## Sc3CNS (P-3m1, trigonal)
r2SCAN results
g(EF): 0.27 per eV per atom